Simulation summary

crystal & symmetry & case & functional & result & experimental value \\
\hline
Co$_{2}$Si$_{5}$O$_{12}$ & No. 23 & - & r²SCAN+U & highest magnetic moment on any atom 2.50 Bohr magnetons; magnetization 0.00 T; energetic preference for ferromagnetism over the lowest-lying alternative ordering -13 meV per magnetic atom & - \\
YCuSn & No. 194 & - & r2SCAN & density 6.92 g/cm^3; decomposition energy (negative if stable) 72 meV atom⁻¹; cohesion energy 4.36 eV/atom; DOS at E$_{F}$ 0.45 per eV per atom & - \\
4Hb-tantalum(IV) sulfide & - & wavelength: 633, thickness: 10 & r²SCAN+rVV10 & b* value 5; CIE 1976 a,b chroma 6; α$_{sol}$ (flat surface) 64 %; luminous transmittance in daylight (10 nm film) 65 %; width of the photon-energy interval showing hyperbolic behaviour 0.42 eV; reflectance difference between polarizations at 633 nm 12 points & - \\
Li$_{5}$Ir$_{2}$AlSi$_{2}$ & No. 166 & - & PBE & density 5.77 g/cm^3; decomposition energy (negative if stable) 68 meV atom⁻¹; cohesion energy 3.97 eV/atom; DOS at E$_{F}$ 0.31 per eV per atom & - \\
Al$_{3}$BAs$_{4}$ (11-20) & No. 160 & 5.8 Å film & LDA & mean nearest-neighbour (NN) spacing 2.251 Å; extent of the slab's atomic coordinates along the surface normal 4.570 Å; closest atom–atom distance 1.758 Å & - \\
Ca$_{2}$PbI$_{6}$ & No. 148 & - & r²SCAN+rVV10 & density 4.72 g/cm^3; decomposition energy (negative if stable) -1 meV atom⁻¹; cohesion energy 3.28 eV/atom & - \\
antifluorite potassium selenide & No. 225 & at 3 GPa & PBE+SOC & theoretical E$_{gap}$ 2.41 eV & - \\
LaMn$_{2}$Be$_{2}$ & No. 139 & - & r2SCAN & density 5.14 g/cm^3; cohesion energy 3.50 eV/atom; DOS at E$_{F}$ 0.565 per eV per atom & - \\
Na$_{2}$MoO$_{3}$(TeO$_{3}$) & No. 146 & - & r2SCAN & net magnetization 0.00 μB per atom & - \\
MnVO4 & Pnc2 & - & r2SCAN & density 4.92 g/cm^3; decomposition energy (negative if stable) 38 meV atom⁻¹; cohesion energy 5.52 eV/atom; DOS at E$_{F}$ 0.22 per eV per atom & - \\
hexagonal close-packed lutetium & - & at 1 GPa & PBEsol & θ$_{D}$ from elastic constants 203.9 K & Lu (P63/mmc) at ambient pressure: Debye temperature 183.2 K (calorimetric, at 0 K) \\
CrVO$_{3}$ & No. 161 & - & r²SCAN+rVV10 & density 5.15 g/cm^3; decomposition energy (negative if stable) 11 meV atom⁻¹; DOS at E$_{F}$ 0.04 per eV per atom & - \\
10^17.8 cm⁻³ Ga-doped Ge after growth at 600 °C in 10^−1 bar of hydrogen followed by an anneal at 300 °C & - & - & VASP (PBEsol with hybrid band edges) & log10 of the free hole concentration p in cm⁻³ 17.80; supersaturation Δμ -0.939 eV & - \\
rubidium copper trichloride & No. 140 & - & r²SCAN+rVV10 & highest magnetic moment on any atom 0.43 Bohr magnetons; magnetization 0.00 T & - \\
rock-salt BaTe & Fm-3m & +2% biaxial strain in the (001) plane & GW (G0W0 from PBEsol) & theoretical min. direct gap 2.880 eV & - \\
zinc arsenide & No. 41 & - & HSE06 & E$_{f}$ -0.21 eV/atom & Zn3As2 (phase not stated): formation enthalpy -32 kcal/mol, or -0.278 eV/atom (298 K) \\
zinc-blende ZnSe & F-43m & - & HSE06@PBE & theoretical E$_{gap}$ 2.37 eV & band gap 2.7 eV (bulk) \\
CsY$_{3}$Zn$_{4}$Se$_{2}$ & No. 166 & - & r2SCAN & density 5.36 g/cm^3; decomposition energy (negative if stable) 41 meV atom⁻¹; cohesion energy 3.44 eV/atom; DOS at E$_{F}$ 0.41 per eV per atom & - \\
antifluorite Li2Te & Fm-3m & -1.2% uniaxial strain along [111] & LDA (VWN) & theoretical min. direct gap 3.075 eV & - \\
cubic BAs & F-43m & +2.4% biaxial strain in the (110) plane & PBEsol & Voigt–Reuss–Hill shear modulus 119.7 GPa; Young's modulus (Voigt–Reuss–Hill average) 268.4 GPa; E$_{strain}$ 16.62 meV atom⁻¹; ⟨σ$_{∥}$⟩ (tension positive) 7.883 GPa; Poisson's ratio ν$_{H}$ in the Hill approximation 0.121 & unstrained BAs (cubic, F-43m): Young's modulus 388 GPa (single crystal), Poisson's ratio 0.22; unstrained BAs (zincblende, F-43m): shear modulus 128 GPa (single crystal, averaged) \\
ScGaN2 & P3m1 & on the lattice of ScAlN2 & PBEsol & ε(0) 12.4 & - \\
NbTeSe & No. 156 & - & r²SCAN+rVV10 & net magnetization 0.00 μB per atom & - \\
NaMgSb & No. 129 & - & r²SCAN+rVV10 & theoretical Kane energy E$_{P}$ of the lowest direct interband transition 0.57 eV & - \\
KCuZrSe$_{3}$ & No. 65 & - & HSE06 & E$_{f}$ -1.30 eV/atom & - \\
La$_{2}$Hg$_{2}$Cd$_{12}$Zn$_{3}$ & No. 12 & - & PBEsol & PBEsol orientation-averaged coefficient of linear thermal expansion α at room temperature in the full quasiharmonic approximation 27.1 ×10⁻⁶ K⁻¹; magnitude ratio of negative to positive mode contributions to the CTE at room temperature (PBEsol) 0.0 % & - \\
YScAlN$_{3}$ (100) & No. 12 & 4.8 Å film & PBE & workfunction 3.26 eV & - \\
SrHf$_{2}$O$_{4}$F$_{2}$ & No. 15 & - & r2SCAN & E$_{f}$ -3.86 eV/atom & - \\
chromium antimonate & No. 109 & - & r²SCAN+U & DOS effective mass of electrons m$_{de}$ 0.39 m_e; minimum CB to CB+1 separation ΔE$_{min}$ around the CBM 1.57 eV; lightest principal electron mass 0.35 m_e; electron effective mass in the heaviest direction 0.42 m_e; CB to CB+1 separation ΔE at the CBM k-point 1.70 eV; density of states effective mass of holes m$_{dh}$ 3.07 m_e & - \\
rock-salt sodium bromide & - & +3% biaxial strain in the (111) plane, other dimensions held & WC & theoretical E$_{gap}$ 3.82 eV & unstrained NaBr (rock-salt, Fm-3m): band gap 7.5 eV (approximate) \\
Ni$_{3}$FeO$_{4}$ & No. 12 & - & harmonic phonons (r²SCAN+U, with PBEsol+U's Born charges) & lowest ω$_{opt}$(Γ) (r2SCAN+U, < 0 if imaginary) 171 1/cm; max. phonon frequency at q = 0 (r2SCAN+U, without NAC) 553 1/cm; lowest phonon frequency at cell-doubling wave vectors (r2SCAN+U, negative if imaginary) 105 1/cm; imaginary soft-mode frequency from r2SCAN with a Hubbard U correction (most negative value, 0 if none) 0 1/cm; phonon ω$_{max}$ (r2SCAN+U) 578 1/cm; ⟨ω$_{ph}$⟩ (r2SCAN+U) 314 1/cm & - \\
LiHgTa$_{2}$O$_{6}$ & No. 148 & - & the Bethe-Salpeter equation (on r²SCAN's bands) & BSE binding energy of the lowest singlet exciton 0.564 eV; energy difference ΔE between the first non-dark singlet state and the lowest singlet state 0.000 meV; singlet–triplet energy gap ΔE$_{ST}$ 1165.4 meV & - \\
scheelite hafnium germanate & - & - & r2SCAN & m$_{h}$* along the heaviest direction 29.24 m_e; vertical energy spacing from the valence band edge to the next band below 0.00 eV; minimum CB to CB+1 separation ΔE$_{min}$ around the CBM 0.63 eV; minimum splitting between the top two valence bands near the VBM 0.00 eV & - \\